| crystal | space group | method | result |
|---|---|---|---|
| CsKVCl6 | Cm, No. 8 | r²SCAN+U+rVV10 | electron mass (along b) 1.6 m_e; electron mass (along c) 6.7 m_e; electron mass (along a) 18 m_e |
| K4VCl6 | P4/mnc, No. 128 | r²SCAN+U+rVV10 | electron mass (in the ab plane) 21 m_e |
| Rb2YNpS4 | P2/m, No. 10 | r²SCAN+rVV10 | electron mass (along b) 0.53 m_e; electron mass (at 5° from a) 0.60 m_e; electron mass (at 5° from the normal to the ab plane) 0.71 m_e |
| KNa2NpF6 | R3, No. 146 | DFT (r2SCAN) | electron mass (in the ab plane) 2.4 m_e; electron mass (along c) 2.2 m_e |
| MgSn2O3 | Pnma, No. 62 | DFT (r2SCAN) | electron mass (along c) 0.25 m_e; electron mass (along b) 0.49 m_e; electron mass (along a) 0.65 m_e |
| Tl2ThSnTe4 | P2/m, No. 10 | r²SCAN+rVV10 | electron mass (along b) 0.51 m_e; electron mass (along [101]) 3.0 m_e |
| Rb5H4Cl | Immm, No. 71 | r²SCAN+rVV10 | electron mass (along b) 0.61 m_e; electron mass (along a) 0.65 m_e; electron mass (along c) 0.70 m_e |
| MgTiI4 | P2/m | r²SCAN+U+rVV10 | electron mass (along b) 3.8 m_e; electron mass (at 13° from [101]) 5.4 m_e; electron mass (at 13° from [10−1]) 6.8 m_e |
| CuGaW2O8 | C2/c, No. 15 | DFT (r2SCAN) | electron mass (along b) 1.2 m_e; electron mass (at 7° from a) 2.3 m_e; electron mass (at 7° from the normal to the ab plane) 4.6 m_e |
| Ba3Si4P6 | P21/m, No. 11 | DFT (r2SCAN) | electron mass (along a) 0.18 m_e; electron mass (normal to the ab plane) 1.2 m_e; electron mass (along b) 1.6 m_e |
| SrGa2Te4 | I4/m, No. 87 | r²SCAN+rVV10 | electron mass (in the ab plane) 0.32 m_e; electron mass (along c) 0.24 m_e |
| Na2Ta4O11 | R-3c | DFT (r2SCAN) | electron mass (in the ab plane) 2.2 m_e; electron mass (along c) 1.5 m_e |
| BaY3F11 | P-1 | DFT (r2SCAN) | electron mass (along [111]) 4.9 m_e; electron mass (at 7° from [01−1]) 8.0 m_e; electron mass (at 21° from the normal to the bc plane) 12 m_e |
| Tutton salt Tl2Ni(SeO4)2·6H2O | - | r²SCAN+U | electron mass (at 11° from a) 0.88 m_e; electron mass (at 11° from the normal to the ab plane) 0.92 m_e; electron mass (along b) 1.9 m_e |
| BaLaCuTeSe2 | Cmcm, No. 63 | r²SCAN+rVV10 | electron mass (along a) 0.38 m_e; electron mass (along c) 0.90 m_e; electron mass (along b) 1.2 m_e |
| Mn4(C2O4)(PO4)2·2H2O | P21/c, No. 14 | r²SCAN+U+rVV10 | electron mass (along c) 28 m_e |
| K3TlS3 | C2/m, No. 12 | r²SCAN+rVV10 | electron mass (at 20° from the normal to the ab plane) 0.32 m_e; electron mass (along b) 0.41 m_e; electron mass (at 17° from [10−1]) 0.64 m_e |
| vanadium trifluoride oxide | Pca21, No. 29 | r²SCAN+rVV10 | electron mass (along a) 4.4 m_e |
| Li3P11 | Cm, No. 8 | DFT (r2SCAN) | electron mass (at 4° from a) 0.50 m_e; electron mass (at 4° from the normal to the ab plane) 0.69 m_e; electron mass (along b) 0.99 m_e |
| Tl2Au2ThTe4 | C2/m, No. 12 | r²SCAN+rVV10 | electron mass (at 12° from the normal to the ab plane) 0.38 m_e; electron mass (along b) 0.53 m_e; electron mass (at 12° from a) 0.73 m_e |
| Ag2FeF5 | Immm, No. 71 | r²SCAN+U | electron mass (along a) 12 m_e; electron mass (along b) 14 m_e; electron mass (along c) 26 m_e |
| Pt3P2S8 | P-3m1, No. 164 | r²SCAN+rVV10 | electron mass (in the ab plane) 0.56 m_e; electron mass (along c) 1.9 m_e |
| calcium pentahydridoaluminate | P21/c, No. 14 | DFT (r2SCAN) | electron mass (at 20° from the normal to the bc plane) 0.72 m_e; electron mass (along b) 0.76 m_e; electron mass (at 20° from c) 0.92 m_e |
| KMnCl3·2H2O | P-1, No. 2 | r²SCAN+U | electron mass (at 20° from the normal to the bc plane) 0.40 m_e; electron mass (at 20° from c) 0.42 m_e; electron mass (at 18° from the normal to the ac plane) 0.46 m_e |
| Sr3Cu2Cd2Sb4 | P-3m1 | r²SCAN+rVV10 | electron mass (in the ab plane) 0.44 m_e; electron mass (along c) 2.7 m_e |
| KFeSeS | C2, No. 5 | r²SCAN+rVV10 | electron mass (at 3° from c) 2.2 m_e; electron mass (at 3° from the normal to the bc plane) 8.0 m_e; electron mass (along b) 12 m_e |
| CaMgIn2Cl6 | R-3, No. 148 | r²SCAN+rVV10 | electron mass (in the ab plane) 0.76 m_e; electron mass (along c) 0.52 m_e |
| perovskite TlCrO3 | - | r²SCAN+U | electron mass (along b) 0.35 m_e; electron mass (along a) 0.38 m_e; electron mass (along c) 0.39 m_e |
| Cu4Mg2V6O21 | P1, No. 1 | DFT (r2SCAN) | electron mass (at 5° from [1−10]) 4.1 m_e; electron mass (at 5° from [110]) 16 m_e |
| MgCr2HfS6 | R3, No. 146 | DFT (r2SCAN) | electron mass (in the ab plane) 1.1 m_e; electron mass (along c) 1.3 m_e |
| Ba2AgUO6 | C2/m, No. 12 | DFT (r2SCAN) | electron mass (along c) 3.9 m_e; electron mass (along b) 30 m_e |
| C15H14N2OS | P-1, No. 2 | r²SCAN+rVV10 | electron mass (at 3° from [1−10]) 1.5 m_e; electron mass (at 10° from c) 9.3 m_e; electron mass (at 20° from [110]) 21 m_e |